Calculated properties

* Th2GaH4 (space group I4/mcm): r2SCAN+SOC volume of the unit cell 371.3 Å³, number of atoms in the cell 28
* Nb$_2$Ru$_3$Sn$_2$ (space group R3m): PET-OMAD-S (machine-learned potential) volume of the unit cell (hexagonal axes, 21 atoms) 360.8 Å³
* Mg3Sb2As2P2 (space group Cmm2): DFT (PBEsol) volume of the unit cell (18 atoms) 476.7 Å³
* Hf$_2$TiTe$_6$ (space group P$\bar{3}$m1): r2SCAN+D3(BJ) volume of the unit cell (9 atoms) 265.2 Å³
* Cu$_2$As (space group P6$_3$/mmc): r2SCAN+rVV10 volume of the unit cell 91.50 Å³, number of atoms in the cell 6, volume per atom 15.25 Å³
* TaTiCo$_3$Cu (space group R3m): r2SCAN+rVV10 (remark: doubtful: the cells may be in different spin or electronic states, so their differences needn't come from the stated change) volume of the unit cell (hexagonal axes, Z = 3) 220.6 Å³
* Al2Cu (space group P-3m1): DFT (PBE) volume of the unit cell 44.25 Å³, number of atoms in the cell 3
* Co$_2$Pd$_5$AlS$_2$ (space group I4/mmm): r2SCAN meta-GGA volume of the unit cell (20 atoms) 281.2 Å³
* ZnIn$_2$Se$_4$ (space group P$\bar{4}$2m): optB88-vdW+U volume of the unit cell (7 atoms) 193.3 Å³, volume per atom 27.61 Å³
* ZrGaSi$_2$ (space group I4/mmm): DFT (PBEsol) volume of the unit cell 126.7 Å³, number of atoms in the cell 8, volume per atom 15.84 Å³
* Ge3Si3N8 (space group R-3m): DFT-LDA volume of the unit cell (hexagonal axes) 381.1 Å³, number of atoms in the cell 42, volume per atom 9.073 Å³
* SiO(SO$_4$) (space group I422): r2SCAN meta-GGA volume of the unit cell 1048 Å³, number of formula units Z 8
* delafossite AgScO$_2$ (space group R$\bar{3}$m): DFT (PBE) volume of the unit cell (hexagonal axes, 12 atoms) 169.3 Å³, volume per atom 14.11 Å³
* NbC2 (space group P63/mmc): r2SCAN meta-GGA volume of the unit cell (Z = 4) 110.8 Å³
* Cu$_4$NiAg (space group Amm2): DFT (PBEsol) volume of the unit cell (Z = 2) 144.8 Å³
* Hf2Zr2C3N (space group R-3m): PET-MAD-S 1.6 (machine-learned potential) volume of the unit cell (hexagonal axes, Z = 3) 303.4 Å³